Computed values

CaAl2O4 (space group Cmcm) by DFT-r2SCAN => phononic thermal conductivity κ_ph parallel to the crystallographic a axis at 300 K from the BTE at the r2SCAN level 7.22 W/(m K), lattice thermal conductivity along the b axis at 300 K (BTE, r2SCAN) 3.37 W/(m K), κ_L along c at 300 K (r2SCAN-BTE) 5.03 W/(m K), MFP below which phonons contribute 50% of κ_lat at 300 K (r²SCAN, BTE) 4.0 nm, isotopically pure average lattice thermal conductivity at 300 K (r2SCAN, BTE) 5.21 W/(m K), 4ph scattering rate Γ_4ph normalised by the total rate for heat-carrying modes at 300 K (BTE with r2SCAN force constants) 13.7 %
Cu2CdSnSeS3 (space group Cm) by r2SCAN+rVV10 => phononic thermal conductivity κ_ph parallel to the crystallographic a axis at 300 K from the BTE at the r2SCAN level 5.66 W/(m K), lattice thermal conductivity along the b axis at 300 K (BTE, r2SCAN) 4.92 W/(m K), κ_L along c at 300 K (r2SCAN-BTE) 4.77 W/(m K), MFP below which phonons contribute 50% of κ_lat at 300 K (r²SCAN, BTE) 143.4 nm, isotopically pure average lattice thermal conductivity at 300 K (r2SCAN, BTE) 5.05 W/(m K), Γ_4ph/Γ_total of heat-carrying phonons (r2SCAN+vdW, 300 K) 21.4 %